DFT results

1. La3Ag2In2 (space group C2/m): r2SCAN states at the Fermi level per eV per atom of its element (La 5d) 0.78, states at the Fermi level per eV per atom of its element (La 4f) 0.083, states at the Fermi level per eV per atom of its element (Ag 4d) 0.033, states at the Fermi level per eV per atom of its element (In 5s) 0.019, states at the Fermi level per eV per atom of its element (In 5p) 0.53
2. Al2 Cu1 Ga1 Hf3 Rh2 (space group Amm2, No. 38): r2SCAN states at the Fermi level per eV per atom of its element (Hf 5d) 0.29, states at the Fermi level per eV per atom of its element (Rh 4d) 0.27, states at the Fermi level per eV per atom of its element (Cu 3d) 0.048, states at the Fermi level per eV per atom of its element (Ga 4s) 0.029, states at the Fermi level per eV per atom of its element (Ga 4p) 0.12, states at the Fermi level per eV per atom of its element (Al 3p) 0.12
3. Ag1 Ga4 Pt1 Y2 (space group Amm2, No. 38): r2SCAN states at the Fermi level per eV per atom of its element (Y 4d) 0.51, states at the Fermi level per eV per atom of its element (Pt 5d) 0.14, states at the Fermi level per eV per atom of its element (Ag 4d) 0.056, states at the Fermi level per eV per atom of its element (Ga 4s) 0.021, states at the Fermi level per eV per atom of its element (Ga 4p) 0.17
4. Cl6 Eu2 K1 (space group P-31m, No. 162): r2SCAN+rVV10 states at the Fermi level per eV per atom of its element (Eu 5d) 0.003, states at the Fermi level per eV per atom of its element (Eu 4f) 4.43, states at the Fermi level per eV per atom of its element (Cl 3p) 0.075
5. Zr3Cu4Zn2 (space group P-3m1): r2SCAN states at the Fermi level per eV per atom of its element (Zr 4d) 0.87, states at the Fermi level per eV per atom of its element (Cu 3d) 0.11, states at the Fermi level per eV per atom of its element (Zn 3d) 0.015
6. Ag1 Cu7 (space group C2/m, No. 12): r2SCAN states at the Fermi level per eV per atom of its element (Cu 3d) 0.095, states at the Fermi level per eV per atom of its element (Ag 4d) 0.050
7. Ce1 Hg1 La1 O2 (space group I4mm, No. 107): r2SCAN states at the Fermi level per eV per atom of its element (La 5d) 0.52, states at the Fermi level per eV per atom of its element (La 4f) 0.12, states at the Fermi level per eV per atom of its element (Ce 5d) 0.36, states at the Fermi level per eV per atom of its element (Ce 4f) 0.53, states at the Fermi level per eV per atom of its element (Hg 5d) 0.008, states at the Fermi level per eV per atom of its element (O 2p) 0.047
8. Ni12 Sb3 Sn1 (space group P4/mmm, No. 123): r2SCAN states at the Fermi level per eV per atom of its element (Ni 3d) 0.80, states at the Fermi level per eV per atom of its element (Sn 5s) 0.015, states at the Fermi level per eV per atom of its element (Sn 5p) 0.27, states at the Fermi level per eV per atom of its element (Sb 5s) 0.017, states at the Fermi level per eV per atom of its element (Sb 5p) 0.54